First-principles data

Compound & Symmetry & Case & Functional & G0W0 quasiparticle band gap (r2SCAN starting point) [eV] & Minimum spin-conserving direct band gap (r2SCAN+G0W0) [eV] & CBM exchange splitting ΔE_ex (G₀W₀/r²SCAN) [eV] & Energy separation between the spin-up and spin-down valence band maxima in single-shot GW starting from r2SCAN [eV] \\
\hline
Sc3VO6 & R-3 & start: r²SCAN & G0W0@r²SCAN & 2.22 & 2.24 & 0.94 & 3.31 \\